When orthorhombic magnesium orthostannate (Mg$_2$SnO$_4$) (No. 55) is calculated with SOGGA, the formation energy from the elements is -2.3 eV atom⁻¹.
When monoclinic Cm$_2$Cl$_5$ (No. 15) is calculated with r²SCAN, the formation energy from the elements is -2.4 eV atom⁻¹.
When monoclinic C$_{36}$H$_{36}$N$_2$O$_3$Zn (No. 5) is calculated with r²SCAN+rVV10, the formation energy from the elements is -0.1 eV atom⁻¹.
When trigonal Sr$_3$CuFe$_2$O$_9$ (No. 164) is calculated with r²SCAN+U, the formation energy from the elements is -2.0 eV atom⁻¹.
When KCuIr2S4 (P-3m1) is calculated with HSE, the formation energy from the elements is -0.7 eV atom⁻¹.
We ran GGA-PBEsol on Y4Ni2ZnGa (R-3m) and found that its formation energy from the elements is -0.4 eV atom⁻¹.
When YAu9Zn3 (C2/m) is calculated with r²SCAN, the formation energy from the elements is -0.3 eV atom⁻¹.
We ran r²SCAN+rVV10 on Fe2Nb5VSe20 (Pm) and found that its formation energy from the elements is -0.7 eV atom⁻¹.
We ran r²SCAN on hexagonal ScCo$_3$ (No. 194) and found that its formation energy from the elements is -0.2 eV atom⁻¹.
When rhombohedral Sr$_2$TaZrO$_6$ (No. 148) is calculated with r²SCAN, the formation energy from the elements is -3.3 eV atom⁻¹.
We ran r²SCAN on HfRh8 (I4/mmm) and found that its formation energy from the elements is -0.3 eV atom⁻¹.
Measurements on ZrSi2 (Cmcm) find a formation enthalpy of -159.4 kJ/mol (orthorhombic, 298 K). We ran r²SCAN on C49 zirconium disilicide and found that its formation energy from the elements is -0.7 eV atom⁻¹.
When hexagonal Y$_2$Mg$_4$C$_3$Se (No. 194) is calculated with r²SCAN, the formation energy from the elements is -0.5 eV atom⁻¹.
When Ag1 Cl6 Cs2 Ir1 (Fm-3m) is calculated with r²SCAN, the formation energy from the elements is -1.4 eV atom⁻¹.
We ran r²SCAN on Hf9Mo4Si (P63/mmc) and found that its formation energy from the elements is -0.2 eV atom⁻¹.
When MnF2 (P42/mnm) is measured, the formation enthalpy is -189 kcal/mol, or -2.732 eV/atom (298 K). When rutile MnF2 (P42/mnm) is calculated with r²SCAN, the formation energy from the elements is -2.9 eV atom⁻¹.
We ran r²SCAN+rVV10 on C6H4F2O (P212121) and found that its formation energy from the elements is -0.5 eV atom⁻¹.
When tetragonal Ta$_5$W$_4$Fe (No. 123) is calculated with r²SCAN, the formation energy from the elements is -0.1 eV atom⁻¹.
When orthorhombic NaInTe (No. 63) is calculated with PET-OMat-S (machine-learned potential), the formation energy from the elements is -0.6 eV atom⁻¹.
When tetragonal Mn$_5$In$_2$Al (No. 139) is calculated with r²SCAN-L (remark: doubtful: it includes the strain energy of another functional's geometry), the formation energy from the elements is 0.0 eV atom⁻¹.
We ran r²SCAN on tetragonal Mg$_2$HfO$_4$ (No. 91) (spin polarisation off) and found that its formation energy from the elements is -3.3 eV atom⁻¹.
When CsPu2F7 (Cmmm) is calculated with r²SCAN+U, the formation energy from the elements is -3.9 eV atom⁻¹.
We ran PET-OMat-S (machine-learned potential) on hexagonal Ta$_3$MoCo$_3$Al (No. 187) and found that its formation energy from the elements is 0.1 eV atom⁻¹.
We ran r²SCAN+rVV10 on orthorhombic LiNpSbS$_4$ (No. 74) and found that its formation energy from the elements is -1.2 eV atom⁻¹.